First-principles data

Zn(OH)₂·H₂O [P1] was studied in DFT (PBEsol), where its magnetic moment equals 0.00 μB/formula unit.
Within r2SCAN meta-GGA, LiCa₄C₆N₃ [R3m] is found to have a magnetic moment of 0.00 μB/formula unit.
Within r2SCAN meta-GGA, TlCu5Se3 [P42/mnm] is found to have a magnetic moment of 0.00 μB/formula unit.
Within OFR2, Ni₅PtCo₂ [I4/mmm] (remark: another spin order may be lower) is found to have a magnetic moment of 7.25 μB/formula unit.
Within r2SCAN meta-GGA, Sr₂LaF₈ [Immm] is found to have a magnetic moment of 1.00 μB/formula unit.
CaCrTi(PO4)3 [R3c] was studied in r²SCAN+U, where its magnetic moment equals 0.00 μB/formula unit.
Y₂HS₂ [P6₃/mmc] was studied in r²SCAN+rVV10, where its magnetic moment equals 0.00 μB/formula unit.
Within r2SCAN meta-GGA, Ba₂CaF₆ [P6̄2m] is found to have a magnetic moment of 0.00 μB/formula unit.
Ca₂CdNiO₆ [P4/mmm] was studied in RPBE (remark: another spin order may be lower), where its magnetic moment equals 1.73 μB/formula unit.
Within HSE06 hybrid DFT, NdPd2Pb2 [I4/mmm] (remark: not the ground state; doubtful: the cell isn't fully relaxed) is found to have a magnetic moment of 4.03 μB/formula unit.
Within DFT (PBEsol), Pt₂Co₃Ni₂Al₇ [P2/m] (remark: another spin order may be lower) is found to have a magnetic moment of 1.64 μB/formula unit.
antiperovskite Ca3SnO [Pm-3m] was studied in r2SCAN meta-GGA, where its magnetic moment equals 0.00 μB/formula unit.
LaScCd₂In₂ [P3m1] was studied in DFT (PBEsol), where its magnetic moment equals 0.00 μB/formula unit.
Sc2CuO4 [R3m] was studied in DFT (PBEsol) (remark: doubtful; another spin order may be lower), where its magnetic moment equals 1.00 μB/formula unit.
Within r²SCANh, In₆WO₁₂ [R3̄] is found to have a magnetic moment of 0.00 μB/formula unit.
LiCoF₄ [Cc] was studied in r²SCAN+U, where its magnetic moment equals 0.00 μB/formula unit.